Calculated properties

Task: estimate the PBEsol result for Ca2Hf3O8 [C2/m] (+0.75% shear, axes [100] and [010]).
Answer: lowest optical phonon at the zone centre (negative if imaginary) 86.15 cm⁻¹, mean electronic relative permittivity 3.903 and long-wavelength refractive index (mean over directions) 1.976

Q: What does r²SCAN give for CsAlAs2O7 [P-1]?
A: The electron effective mass is 0.50 m_e.